DFT results

Task: estimate the HSE06 + spin-orbit coupling result for electrons in LaAg(CO3)2 (space group C2/c).
Answer: (PF/τ)_max (300 K) 3.9 ×10¹⁰ W/(m K² s), (PF/τ)_max (600 K) 11 ×10¹⁰ W/(m K² s) and (PF/τ)_max (900 K) 17 ×10¹⁰ W/(m K² s)

Q: What does r²SCAN + spin-orbit coupling give for electrons in SrAl2SiO3N2 (space group P212121)?
A: The (PF/τ)_max (300 K) is 2.6 ×10¹⁰ W/(m K² s), the (PF/τ)_max (600 K) is 7.2 ×10¹⁰ W/(m K² s) and the (PF/τ)_max (900 K) is 13 ×10¹⁰ W/(m K² s).

Task: estimate the HSE06 + spin-orbit coupling result for electrons in Cu2BeSiTe4 (space group I-42m).
Answer: (PF/τ)_max (300 K) 7.8 ×10¹⁰ W/(m K² s), (PF/τ)_max (600 K) 30 ×10¹⁰ W/(m K² s) and (PF/τ)_max (900 K) 54 ×10¹⁰ W/(m K² s)

Task: estimate the r²SCAN + spin-orbit coupling result for electrons in H-type La2Si2O7 (space group P-1) (remark: The electrons are so heavy that they may hop rather than move in bands, which the calculation assumes).
Answer: (PF/τ)_max (300 K) 0.60 ×10¹⁰ W/(m K² s) and (PF/τ)_max (600 K) 0.48 ×10¹⁰ W/(m K² s)

Q: What does HSE06 + spin-orbit coupling give for holes in CuGe2P3 (space group Cc)?
A: The (PF/τ)_max (300 K) is 7.9 ×10¹⁰ W/(m K² s), the (PF/τ)_max (600 K) is 25 ×10¹⁰ W/(m K² s) and the (PF/τ)_max (900 K) is 46 ×10¹⁰ W/(m K² s).

Task: estimate the HSE06 + spin-orbit coupling result for hole transport in ZnGa2Se4 (zinc gallium selenide) (space group #111).
Answer: peak τ-scaled power factor σS²/τ at 300 K under the constraint abs(S) ≥ 100 μV K⁻¹ 12 ×10¹⁰ W/(m K² s)

Task: estimate the HSE06 + spin-orbit coupling result for electron transport in monoclinic Cu2SiS3.
Answer: (PF/τ)_max (300 K) 15 ×10¹⁰ W/(m K² s), (PF/τ)_max (600 K) 34 ×10¹⁰ W/(m K² s) and (PF/τ)_max (900 K) 48 ×10¹⁰ W/(m K² s)

Q: What does r²SCAN + spin-orbit coupling give for electrons in InTe (space group R3m) (remark: The undoped crystal's own electrons and holes change the coefficient by 10 μV/K or more up to 10¹⁸ per cm³ at 900 K, and the second set's often at heavier doping and lower temperature too. Those values hang on the gap, and on giving electrons and holes the same relaxation time. r2SCAN usually makes a gap too narrow. HSE06 gives these bands a gap of 0.90 eV)?
A: The (PF/τ)_max (300 K) is 8.8 ×10¹⁰ W/(m K² s), the (PF/τ)_max (600 K) is 25 ×10¹⁰ W/(m K² s) and the (PF/τ)_max (900 K) is 46 ×10¹⁰ W/(m K² s).

Q: What does HSE06 + spin-orbit coupling give for electron transport in Al2CuAgTe4 (space group #82)?
A: The (PF/τ)_max (300 K) is 16 ×10¹⁰ W/(m K² s), the (PF/τ)_max (600 K) is 47 ×10¹⁰ W/(m K² s) and the (PF/τ)_max (900 K) is 75 ×10¹⁰ W/(m K² s).

Task: estimate the r²SCAN + spin-orbit coupling result for hole transport in cubic BTO.
Answer: (PF/τ)_max (300 K) 39 ×10¹⁰ W/(m K² s), (PF/τ)_max (600 K) 76 ×10¹⁰ W/(m K² s) and (PF/τ)_max (900 K) 100 ×10¹⁰ W/(m K² s)

Task: estimate the HSE06 + spin-orbit coupling result for hole transport in Au3SbS3 (space group #161).
Answer: (PF/τ)_max (300 K) 4.1 ×10¹⁰ W/(m K² s), (PF/τ)_max (600 K) 13 ×10¹⁰ W/(m K² s) and (PF/τ)_max (900 K) 19 ×10¹⁰ W/(m K² s)

Task: estimate the r²SCAN + spin-orbit coupling result for electron transport in Ga2Cu2Te3Se (space group #5) (remark: The undoped crystal's own electrons and holes change the coefficient by 10 μV/K or more up to 10¹⁸ per cm³ at 900 K, and the second set's often at heavier doping and lower temperature too. Those values hang on the gap, and on giving electrons and holes the same relaxation time. r2SCAN usually makes a gap too narrow. HSE06 gives these bands a gap of 1.19 eV).
Answer: (PF/τ)_max (300 K) 6.3 ×10¹⁰ W/(m K² s), (PF/τ)_max (600 K) 24 ×10¹⁰ W/(m K² s) and (PF/τ)_max (900 K) 44 ×10¹⁰ W/(m K² s)

Q: What does HSE06 + spin-orbit coupling give for holes in Pb6Se5 (space group C2/m)?
A: The (PF/τ)_max (300 K) is 5.8 ×10¹⁰ W/(m K² s), the (PF/τ)_max (600 K) is 13 ×10¹⁰ W/(m K² s) and the (PF/τ)_max (900 K) is 12 ×10¹⁰ W/(m K² s).

Q: What does HSE06 + spin-orbit coupling give for electron transport in Mo3Ag2Te3O16 (space group #5)?
A: The (PF/τ)_max (300 K) is 5.5 ×10¹⁰ W/(m K² s), the (PF/τ)_max (600 K) is 7.1 ×10¹⁰ W/(m K² s) and the (PF/τ)_max (900 K) is 7.0 ×10¹⁰ W/(m K² s).

Q: What does HSE06 + spin-orbit coupling give for hole transport in AlCuSeS (space group #9)?
A: The (PF/τ)_max (300 K) is 12 ×10¹⁰ W/(m K² s), the (PF/τ)_max (600 K) is 38 ×10¹⁰ W/(m K² s) and the (PF/τ)_max (900 K) is 59 ×10¹⁰ W/(m K² s).

Q: What does HSE06 + spin-orbit coupling give for electron transport in CdNaSb (space group #62)?
A: The peak τ-scaled power factor σS²/τ at 300 K under the constraint abs(S) ≥ 100 μV K⁻¹ is 6.0 ×10¹⁰ W/(m K² s), the peak τ-scaled power factor σS²/τ at 600 K under the constraint abs(S) ≥ 100 μV K⁻¹ is 24 ×10¹⁰ W/(m K² s) and the peak τ-scaled power factor σS²/τ at 900 K under the constraint abs(S) ≥ 100 μV K⁻¹ is 59 ×10¹⁰ W/(m K² s).

Task: estimate the r²SCAN + spin-orbit coupling result for electron transport in zircon-type ZrSiO4.
Answer: (PF/τ)_max (300 K) 31 ×10¹⁰ W/(m K² s), (PF/τ)_max (600 K) 46 ×10¹⁰ W/(m K² s) and (PF/τ)_max (900 K) 49 ×10¹⁰ W/(m K² s)

Q: What does r²SCAN + spin-orbit coupling give for electron transport in Ag2KPS4 (space group #121)?
A: The (PF/τ)_max (300 K) is 2.1 ×10¹⁰ W/(m K² s), the (PF/τ)_max (600 K) is 9.2 ×10¹⁰ W/(m K² s) and the (PF/τ)_max (900 K) is 21 ×10¹⁰ W/(m K² s).

Q: What does HSE06 + spin-orbit coupling give for hole transport in CdRb2O2 (space group #60) (remark: The holes are so heavy that they may hop rather than move in bands, which the calculation assumes)?
A: The (PF/τ)_max (300 K) is 9.7 ×10¹⁰ W/(m K² s), the (PF/τ)_max (600 K) is 15 ×10¹⁰ W/(m K² s) and the (PF/τ)_max (900 K) is 17 ×10¹⁰ W/(m K² s).

Task: estimate the r²SCAN + spin-orbit coupling result for hole transport in SnGeO3 (space group #148).
Answer: (PF/τ)_max (300 K) 3.0 ×10¹⁰ W/(m K² s), (PF/τ)_max (600 K) 8.3 ×10¹⁰ W/(m K² s) and (PF/τ)_max (900 K) 17 ×10¹⁰ W/(m K² s)

Q: What does r²SCAN + spin-orbit coupling give for holes in CuInSiTe4 (space group I-4) (remark: The undoped crystal's own electrons and holes change the coefficient by 10 μV/K or more up to 10¹⁸ per cm³ at 900 K, and the second set's often at heavier doping and lower temperature too. Those values hang on the gap, and on giving electrons and holes the same relaxation time. r2SCAN usually makes a gap too narrow. HSE06 gives these bands a gap of 1.51 eV)?
A: The peak τ-scaled power factor σS²/τ at 300 K under the constraint abs(S) ≥ 100 μV K⁻¹ is 6.0 ×10¹⁰ W/(m K² s).

Task: estimate the HSE06 + spin-orbit coupling result for hole transport in GaHgSbTe (space group #160).
Answer: peak τ-scaled power factor σS²/τ at 300 K under the constraint abs(S) ≥ 100 μV K⁻¹ 2.4 ×10¹⁰ W/(m K² s) and peak τ-scaled power factor σS²/τ at 600 K under the constraint abs(S) ≥ 100 μV K⁻¹ 11 ×10¹⁰ W/(m K² s)

Task: estimate the r²SCAN + spin-orbit coupling result for holes in SrHBr (space group P4/nmm).
Answer: peak τ-scaled power factor σS²/τ at 300 K under the constraint abs(S) ≥ 100 μV K⁻¹ 5.2 ×10¹⁰ W/(m K² s)

Task: estimate the HSE06 + spin-orbit coupling result for hole transport in Al2ZnGeN4 (space group #121).
Answer: (PF/τ)_max (300 K) 29 ×10¹⁰ W/(m K² s), (PF/τ)_max (600 K) 75 ×10¹⁰ W/(m K² s) and (PF/τ)_max (900 K) 100 ×10¹⁰ W/(m K² s)